DFT (PBEsol) predicts that TaVSi6C8 in Pm, monoclinic (uniaxial strain ε = -1.5% along [100]) has a reflectance at 589 nm of 31.16 %, a refractive index at 589 nm of 3.374, an extinction coefficient at 589 nm of 0.688, a refractive index at 193 nm of 3.083 and an extinction coefficient at 193 nm of 1.688.
DFT (PBEsol) predicts that ordered In0.75Al0.25P0.5Sb0.5 in P3m1, trigonal (biaxially strained by -0.5% in the (10-10) plane) has a reflectance at 589 nm of 40.55 %, a refractive index at 589 nm of 4.320, an extinction coefficient at 589 nm of 0.875, a refractive index at 193 nm of 0.904 and an extinction coefficient at 193 nm of 2.344.
SG4 gives ZrTa2Al4 in I4/mmm, tetragonal a reflectance at 589 nm of 53.00 %, a refractive index at 589 nm of 3.474, an extinction coefficient at 589 nm of 3.090, a refractive index at 193 nm of 1.683 and an extinction coefficient at 193 nm of 2.823.
r2SCAN meta-GGA predicts that quaternary Heusler MnFeCoGa in F-43m, cubic (1/1 superlattice) has a reflectance at 589 nm of 49.04 % and a refractive index at 193 nm of 1.546.
OFR2 gives Hg5Al2 in I4/mmm, tetragonal (P = 2.5 GPa) a reflectance at 589 nm of 87.17 %, a refractive index at 589 nm of 1.320, an extinction coefficient at 589 nm of 5.981, a refractive index at 193 nm of 0.402 and an extinction coefficient at 193 nm of 1.329.
DFT (PBEsol) gives NiAs-type ScTe in P63/mmc (-0.5% biaxial strain in the (10-10) plane) a reflectance at 589 nm of 29.02 %, a refractive index at 589 nm of 2.238, an extinction coefficient at 589 nm of 1.458, a refractive index at 193 nm of 1.746 and an extinction coefficient at 193 nm of 2.273.
HSE06 hybrid DFT predicts that CaRuO4 in I41/amd, tetragonal has a reflectance at 589 nm of 13.13 %, a refractive index at 589 nm of 2.136, an extinction coefficient at 589 nm of 0.000, a refractive index at 193 nm of 2.334 and an extinction coefficient at 193 nm of 0.792.
DFT (PBEsol) gives Pd3AuCu4Sn4 in I4mm, tetragonal a reflectance at 589 nm of 68.36 %, a refractive index at 589 nm of 1.462, an extinction coefficient at 589 nm of 3.525, a refractive index at 193 nm of 1.035 and an extinction coefficient at 193 nm of 1.878.
DFT (PBEsol) predicts that Pt2NiAl3 in I-42d, tetragonal has a reflectance at 589 nm of 62.00 %, a refractive index at 589 nm of 2.633, an extinction coefficient at 589 nm of 3.810, a refractive index at 193 nm of 1.055 and an extinction coefficient at 193 nm of 1.821.
AM05 predicts that CsRb2Na15As6 in P31m, trigonal has a reflectance at 589 nm of 36.98 %, a refractive index at 589 nm of 3.126, an extinction coefficient at 589 nm of 1.679, a refractive index at 193 nm of 0.661 and an extinction coefficient at 193 nm of 1.165.
LAK gives TaPt2Pd in Pmmn, orthorhombic a reflectance at 589 nm of 53.49 %, a refractive index at 589 nm of 4.387, an extinction coefficient at 589 nm of 2.950, a refractive index at 193 nm of 1.248 and an extinction coefficient at 193 nm of 2.312.
r2SCAN+rVV10 predicts that CSe2 in P-3m1, trigonal has a reflectance at 589 nm of 53.42 %, a refractive index at 589 nm of 2.619, an extinction coefficient at 589 nm of 3.065, a refractive index at 193 nm of 0.739 and an extinction coefficient at 193 nm of 2.639.
r2SCAN meta-GGA predicts that Hf6PtAl2 in P-62m, hexagonal (+1.6% strain along [1-100], no Poisson relaxation) has a reflectance at 589 nm of 49.68 %, a refractive index at 589 nm of 3.785, an extinction coefficient at 589 nm of 2.682, a refractive index at 193 nm of 1.628 and an extinction coefficient at 193 nm of 1.942.
r2SCAN meta-GGA predicts that ZrPt6Cu in P4/mmm, tetragonal (P = 8 GPa) has a reflectance at 589 nm of 58.23 %, a refractive index at 589 nm of 4.396, an extinction coefficient at 589 nm of 3.602, a refractive index at 193 nm of 1.280 and an extinction coefficient at 193 nm of 1.906.
r2SCAN+rVV10 predicts that Sn2WMoSe8 in P3m1 (on the lattice of Sn2WMoS8) has a reflectance at 589 nm of 42.12 %, a refractive index at 589 nm of 4.176, an extinction coefficient at 589 nm of 1.438, a refractive index at 193 nm of 1.823 and an extinction coefficient at 193 nm of 2.749.
HSE06 hybrid DFT gives NaAu3ZrSe2S2 in Cmm2, orthorhombic (keeping the NaAg3ZrSe2S2 lattice) a reflectance at 589 nm of 22.25 %, a refractive index at 589 nm of 2.772, an extinction coefficient at 589 nm of 0.185, a refractive index at 193 nm of 1.942 and an extinction coefficient at 193 nm of 1.158.